compound; space group; functional; isotropically averaged linear thermal expansion coefficient (TEC) at 300 K [ppm/°C]; heat-capacity-weighted average of the mode Grüneisen parameters at 300 K; C_p at 300 K [J/(mol K)]; standard entropy at 298.15 K [J/(mol K)]
cubic Fe3RuSi4; Im-3m; PBEsol; 9.081; 2.154; 175.44; 169.44